Calculated properties

KSb2 (space group C2/m) by r²SCAN with spin–orbit coupling → r2SCAN gap with the coupling 0.45 eV